## Ga2Ti6O (Fm-3m), H_i
a hydrogen-like model (on r2SCAN's band mass) results
remark: a hydrogen-like estimate
donor ionization energy: 0.00 eV
depth ΔE of the deepest defect level from the closer of E_c and E_v: 0.00 eV

## Li5InTe3 (Pnma), Te vacancy
r2SCAN+rVV10, against HSE06's band edges results
donor ionization energy: 1.02 eV
depth ΔE of the deepest defect level from the closer of E_c and E_v: 0.97 eV

## Cu3Sm3Sb4 (I-43d), Mg_i
a hydrogen-like model (on r2SCAN's band mass) results
remark: a hydrogen-like estimate; 4f levels left out
donor ionization energy: 0.00 eV
depth ΔE of the deepest defect level from the closer of E_c and E_v: 0.02 eV

## Zn2SnSiAs4 (I-4), Ga on Zn's site
a hydrogen-like model (on r2SCAN's band mass) results
remark: a hydrogen-like estimate
donor ionization energy: 0.01 eV
depth ΔE of the deepest defect level from the closer of E_c and E_v: 0.01 eV

## SnTi2O6 (P-31m), Fe_Sn
r2SCAN, against HSE06's band edges results
donor ionization energy: 2.54 eV
acceptor charge transition level referenced to the VBM: 0.93 eV
depth ΔE of the deepest defect level from the closer of E_c and E_v: 0.93 eV

## PdSi64 (P-43m), Co_i
r2SCAN, against HSE06's band edges results
donor ionization energy: 0.38 eV
acceptor charge transition level referenced to the VBM: 0.94 eV
depth ΔE of the deepest defect level from the closer of E_c and E_v: 0.38 eV

## ordered MgSn0.5Ge0.5P2 (I-4), Fe_Ge
r2SCAN, against HSE06's band edges results
donor ionization energy: 1.99 eV
acceptor charge transition level referenced to the VBM: 0.70 eV
depth ΔE of the deepest defect level from the closer of E_c and E_v: 0.70 eV

## ordered MgTe0.5Se0.5 (R3m), Bi_Se
r2SCAN+rVV10, against HSE06's band edges results
donor ionization energy: 2.12 eV
acceptor charge transition level referenced to the VBM: 1.40 eV
depth ΔE of the deepest defect level from the closer of E_c and E_v: 1.23 eV
defect luminescence band maximum: 0.97 eV
classical energy barrier to non-radiative capture at the defect: 0.56 eV

## bismutocolumbite (NbBiO4), Sn_Bi
r2SCAN, against HSE06's band edges results
donor ionization energy: 2.12 eV
acceptor charge transition level referenced to the VBM: 2.23 eV
depth ΔE of the deepest defect level from the closer of E_c and E_v: 2.12 eV

## Bi4GeSe7 (P-3m1), Cl_i
r2SCAN+rVV10, against HSE06's band edges results
donor ionization energy: 0.38 eV
acceptor charge transition level referenced to the VBM: 0.47 eV
depth ΔE of the deepest defect level from the closer of E_c and E_v: 0.38 eV

## In2ZnGeN4 (I-42m), Fe_Ge
r2SCAN, against HSE06's band edges results
donor ionization energy: 0.52 eV
acceptor charge transition level referenced to the VBM: 1.41 eV
depth ΔE of the deepest defect level from the closer of E_c and E_v: 0.70 eV

## scheelite-type NbDyO4, H_i
r2SCAN, against HSE06's band edges results
remark: 4f levels left out
donor ionization energy: 1.43 eV
depth ΔE of the deepest defect level from the closer of E_c and E_v: 1.43 eV
acceptor charge transition level referenced to the VBM: 4.03 eV
formation energy of interstitial H⁺ with the Fermi level at the valence band maximum (H2 gas reference): -1.81 eV